Computed values

r2SCAN gives cubic FeGaMnTi in F-43m a states at the Fermi level of 0.51 per eV per atom.
r2SCAN with HSE06 band edges gives La replacing Sr in tetragonal Mg3N4SrTi in I41/a (in the growth that favours it most) (remark: further charges may be stable) a formation energy with Fermi level at valence band top (charge +1) of -2.38 eV, a formation energy with Fermi level at valence band top (charge -1) of 4.22 eV, a formation energy with Fermi level at valence band top (charge -2) of 7.80 eV and a formation energy with Fermi level at valence band top (charge -3) of 11.62 eV.
HSE06 gives orthorhombic F7FrTl2 in Cmmm a calculated least direct gap of 3.94 eV, a calculated band gap with spin-orbit coupling of 3.36 eV and a calculated least direct gap with spin-orbit coupling of 3.60 eV.
PET-OMat-S (machine-learned potential) gives Al substituting for In in Mg2Rh3In in P4/mmm (1 in 4) a substitution energy of -1.1 eV.